| Crystal | Space group | Functional | Result |
|---|---|---|---|
| ZrIn3Sc3Se8 | R-3m, no. 166 | DFT-PBEsol | conventional cell volume (hexagonal axes) 1138 Å³; number of atoms in the cell 45 |
| ZrHf3Cl8 | R3m, no. 160 | rVV10 | conventional cell volume (hexagonal axes, 36 atoms) 769.8 Å³ |
| ZnV2O6 | Amm2 | DFT-r2SCAN | conventional cell volume (18 atoms) 266.9 Å³; volume per atom 14.83 Å³ |
| WV4Mn | F-43m, no. 216 | DFT-PBEsol | conventional cell volume (24 atoms) 320.6 Å³ |
| body-centered cubic V | - | MACE-MPA-0 (machine-learned potential) | conventional cell volume (2 atoms) 26.45 Å³; volume per atom 13.22 Å³ |
| Li2TeI6 | R-3, no. 148 | HSE06+D3 | unit cell volume (hexagonal axes) 967.9 Å³; number of formula units Z 3 |
| Nb3W2TiC3 | R3, no. 146 | DFT-HSE06 | unit-cell volume (hexagonal axes) 353.5 Å³; number of formula units Z 3 |
| PbSiGe2 | P3m1 | DFT-PBEsol | unit cell volume 207.3 Å³; number of atoms in the cell 8; volume per atom 25.92 Å³ |